Simulation summary

Within r²SCAN, In2BAs2Sb (space group Imm2, No. 44) is found to have a m_e* of 0.04 mₑ.
ε-Bi2O3 was studied in r²SCAN, where its m_e* equals 0.60 mₑ.
Within r²SCAN, Cs2TiSnO4 (space group Pmmn, No. 59) is found to have a m_e* of 1.10 mₑ.
Ca6Al3Si8N18 (space group P1) was studied in r²SCAN, where its m_e* equals 6.80 mₑ.
Cs2AgPu3O12 (space group R-3m, No. 166) was studied in r²SCAN, where its m_e* equals 2.10 mₑ.
Within r²SCAN, Na2PH (space group Cmcm) is found to have a m_e* of 0.34 mₑ.
BiCmI6 (space group C2, No. 5) was studied in r²SCAN+rVV10, where its m_e* equals 26.00 mₑ.
BaZnS2O8 (space group P-3) was studied in TASK, where its m_e* equals 0.66 mₑ.
KAgMnBr4 (space group P21/m) was studied in r²SCAN+U+rVV10, where its m_e* equals 0.38 mₑ.
Within r²SCAN+rVV10, Rb2PbS2 (space group P21/c, No. 14) is found to have a m_e* of 0.86 mₑ.
Na3Ca2NbS6 (space group C2/m, No. 12) was studied in r²SCAN, where its m_e* equals 1.30 mₑ.
C16H13BrO4 (space group P-1, No. 2) was studied in r²SCAN+rVV10, where its m_e* equals 5.90 mₑ.
Cr2Ti2O7 (space group C2/m, No. 12) was studied in r²SCAN+U, where its m_e* equals 2.20 mₑ.
AgAuGa2Te4 (space group I-4, No. 82) was studied in r²SCAN+rVV10, where its m_e* equals 0.05 mₑ.
Within TASK, PbB2ZrO6 (space group R-3) (remark: doubtful) is found to have a m_e* of 1.64 mₑ.
NaAlSe2 (space group I-42d, No. 122) (uniaxial strain ε = -1.6% along [110]) was studied in r²SCAN, where its m_e* equals 0.24 mₑ.
Within r²SCAN+U, MgAlVO4 (space group Imma, No. 74) is found to have a m_e* of 4.10 mₑ.
Sc2AlGaN4 (space group C2/m, No. 12) was studied in vdW-DF3-opt2 (remark: doubtful), where its m_e* equals 0.46 mₑ.
C12H12Cu2N8 (space group P21/c, No. 14) was studied in r²SCAN+rVV10, where its m_e* equals 32.00 mₑ.
FrKMnCl4 (space group P21/m, No. 11) was studied in r²SCAN+U+rVV10, where its m_e* equals 0.46 mₑ.
Within r²SCAN+rVV10, BiIn3Se6 (space group P21/m, No. 11) is found to have a m_e* of 0.35 mₑ.
Er2(C2O4)(HPO3)2·4H2O (space group P-1, No. 2) was studied in r²SCAN, where its m_e* equals 12.00 mₑ.
Within BLYP, ZnInPSe (space group R3m, No. 160) is found to have a m_e* of 0.04 mₑ.
C10H2Br2O2S2 (space group C2/c) was studied in r²SCAN+rVV10, where its m_e* equals 3.75 mₑ.